With r²SCAN+rVV10, we obtain for the interface between Pd(001) and pseudobrookite-type Ta₃N₅(110) (remark: this method failed its lab check) a reversible work per unit area to separate the interface into two free surfaces of 2.09 J m⁻², an adhesion energy W_ad (capped at twice the metal's surface energy) of 2.09 J m⁻² and a contact angle (CA) of 90 degrees.

With r²SCAN+rVV10, we obtain for a fcc Co(100)/orthorhombic HfSi₂(010) junction a work per unit area to separate the interface into two free surfaces of 5.29 J m⁻², a shortest interatomic distance across the interface of 2.33 Å and a contact potential V_c of -0.06 eV.

With r²SCAN+rVV10, we obtain for a cubic TiN(100)/rhombohedral CaMgC₂O₆(213̄4) junction (remark: this method failed a lab check: work of separation) a work per unit area to separate the interface into two free surfaces of 0.952 J m⁻².

With r²SCAN+rVV10, we obtain for a tetragonal CuInS₂(110)/cubic Si(100) junction, fit 2 a work per unit area to separate the interface into two free surfaces of 1.43 J m⁻², a shortest interatomic distance across the interface of 2.17 Å and an interface dipole Δ of 0.113 eV.

Calculations on an α-Ti₃AlC₂(0001)/cubic SrS(100) junction with r²SCAN+rVV10 (remark: this method failed a lab check: work of separation) yield a work per unit area to separate the interface into two free surfaces of 1.10 J m⁻².

With r²SCAN+rVV10, we obtain for a hexagonal ZnS(101̄0) [4H polytype]/stannite Ag₂ZnSnS₄(110) junction a work per unit area to separate the interface into two free surfaces of 0.48 J m⁻², a shortest interatomic distance across the interface of 2.28 Å and an interface dipole Δ of -0.22 eV.

With r²SCAN+rVV10, we obtain for an orthorhombic PdSi(011)/cubic BAs(111)B junction (remark: this method failed a lab check: work of separation) a work per unit area to separate the interface into two free surfaces of 2.02 J m⁻².

With r²SCAN+rVV10, we obtain for a palmierite-type Ba₃V₂O₈(011̄2)/tetragonal BaO₂(001) junction a work per unit area to separate the interface into two free surfaces of 0.560 J m⁻², a shortest interatomic distance across the interface of 2.58 Å and an interface dipole Δ of -0.371 eV.

Calculations on a hexagonal PrBr₃(101̄1)/tetragonal Ba₂SnO₄(001) junction with r²SCAN+rVV10 yield a work per unit area to separate the interface into two free surfaces of 0.24 J m⁻², a shortest interatomic distance across the interface of 3.25 Å and an interface dipole Δ of 0.40 eV.

Calculations on C2/m As2Te3(001) on P-31m Li2ZrF6(10-11) with r²SCAN+rVV10 yield a work per unit area to separate the interface into two free surfaces of 0.16 J m⁻², a shortest interatomic distance across the interface of 2.92 Å and an interface dipole Δ of -0.12 eV.

Calculations on a rhombohedral Al₂O₃(0001)/hexagonal WS₂(0001) junction with r²SCAN+rVV10 yield a work per unit area to separate the interface into two free surfaces of 0.43 J m⁻², a shortest interatomic distance across the interface of 2.81 Å and an interface dipole Δ of 0.64 eV.

Calculations on a chalcopyrite MgGeAs₂(100)/trigonal PtS₂(0001) junction with r²SCAN+rVV10 yield a work per unit area to separate the interface into two free surfaces of 0.39 J m⁻², a shortest interatomic distance across the interface of 2.49 Å and an interface dipole Δ of -0.75 eV.

With r²SCAN+rVV10, we obtain for a bcc Li(100)/cubic TaIr₃(100) junction a work per unit area to separate the interface into two free surfaces of 3.43 J m⁻², a shortest interatomic distance across the interface of 2.51 Å and a contact potential V_c of -1.95 eV.

Calculations on Fm-3m ZrN(100) on Fm-3m MgO(100) with r²SCAN+rVV10 (remark: this method failed a lab check: work of separation) yield a work per unit area to separate the interface into two free surfaces of 0.698 J m⁻².

Calculations on a hexagonal Hf₂S(0001)/orthorhombic SrZrO₃(001) junction with r²SCAN+rVV10 (remark: this method failed a lab check: work of separation) yield a work per unit area to separate the interface into two free surfaces of 2.49 J m⁻².

With r²SCAN+rVV10, we obtain for a cubic AgCl(111)/hexagonal BN(0001) junction a work per unit area to separate the interface into two free surfaces of 0.311 J m⁻², a shortest interatomic distance across the interface of 2.95 Å and an interface dipole Δ of 0.896 eV.

With r²SCAN+rVV10, we obtain for a cubic YSe(100)/hexagonal Al₅C₃N(0001) junction (remark: this method failed a lab check: work of separation) a work per unit area to separate the interface into two free surfaces of 0.675 J m⁻².

Calculations on an orthorhombic BaAg₂(112)/bcc Cs(110) junction with r²SCAN+rVV10 yield a work per unit area to separate the interface into two free surfaces of 0.536 J m⁻², a shortest interatomic distance across the interface of 3.55 Å and a contact potential V_c of 0.661 eV.

Calculations on Pmmn Ag3Sn(001) on Fm-3m ZrN(100) with r²SCAN+rVV10 yield a work per unit area to separate the interface into two free surfaces of 1.53 J m⁻², a shortest interatomic distance across the interface of 2.82 Å and a contact potential V_c of 2.26 eV.

With r²SCAN+rVV10, we obtain for a tetragonal CaMoO₄(001)/TiO₂(112) [I4₁/amd] junction a work per unit area to separate the interface into two free surfaces of 1.45 J m⁻², a shortest interatomic distance across the interface of 2.16 Å and an interface dipole Δ of -1.01 eV.

With r²SCAN+rVV10, we obtain for a tetragonal Ga₂Te₅(101)/orthorhombic BaCu₂Se₂(100) junction a work per unit area to separate the interface into two free surfaces of 0.79 J m⁻², a shortest interatomic distance across the interface of 2.48 Å and an interface dipole Δ of -0.38 eV.

Calculations on P-421m BaSe3(100) on R-3m SrNiF6(10-10) with r²SCAN+rVV10 yield a work per unit area to separate the interface into two free surfaces of 0.88 J m⁻², a shortest interatomic distance across the interface of 1.85 Å and an interface dipole Δ of -2.11 eV.

With r²SCAN+rVV10, we obtain for an α-MoGe₂(100)/tetragonal BPO₄(100) junction (remark: this method failed a lab check: work of separation) a work per unit area to separate the interface into two free surfaces of 0.175 J m⁻².

Calculations on a cubic ScAl₃(100)/perovskite CaSnO₃(010) junction with r²SCAN+rVV10 (remark: this method failed a lab check: work of separation) yield a work per unit area to separate the interface into two free surfaces of 2.61 J m⁻².

With r²SCAN+rVV10, we obtain for a trigonal La₂O₂S(0001)/tetragonal Ba₄As₂O(001) junction a work per unit area to separate the interface into two free surfaces of 0.59 J m⁻², a shortest interatomic distance across the interface of 2.56 Å and an interface dipole Δ of -0.12 eV.

Calculations on an orthorhombic LaScO₃(100)/half-Heusler YNiSb(110) junction with r²SCAN+rVV10 yield a work per unit area to separate the interface into two free surfaces of 1.17 J m⁻², a shortest interatomic distance across the interface of 2.15 Å and an interface dipole Δ of -0.55 eV.

Calculations on P4/mmm MnAl(001) on Fd-3m ZnAl2O4(110), fit 2 with r²SCAN+rVV10 (remark: this method failed a lab check: work of separation) yield a work per unit area to separate the interface into two free surfaces of 1.68 J m⁻².

With r²SCAN+rVV10, we obtain for a monoclinic LaTaO₄(001)/orthorhombic LaGaO₃(001) junction, fit 4 a work per unit area to separate the interface into two free surfaces of 1.64 J m⁻², a shortest interatomic distance across the interface of 2.07 Å and an interface dipole Δ of -0.269 eV.

With r²SCAN+rVV10, we obtain for a cubic SiC₂N₄(111)/apatite Ca₅P₃O₁₂F(0001) junction a work per unit area to separate the interface into two free surfaces of 0.86 J m⁻², a shortest interatomic distance across the interface of 1.64 Å and an interface dipole Δ of 0.85 eV.

With r²SCAN+rVV10, we obtain for a monoclinic Pt₅Se₄(001)/monoclinic Y₂Si₂O₇(010) junction (remark: this method failed a lab check: work of separation) a work per unit area to separate the interface into two free surfaces of 0.64 J m⁻².

With r²SCAN+rVV10, we obtain for a trigonal HfSe₂(0001)/rhombohedral RbNdS₂(101̄4) junction a work per unit area to separate the interface into two free surfaces of 0.29 J m⁻², a shortest interatomic distance across the interface of 3.41 Å and an interface dipole Δ of 0.41 eV.

Calculations on a cubic Sc₂O₃(110)/cubic RuSi(110) junction with r²SCAN+rVV10 yield a work per unit area to separate the interface into two free surfaces of 1.97 J m⁻², a shortest interatomic distance across the interface of 1.70 Å and an interface dipole Δ of -3.03 eV.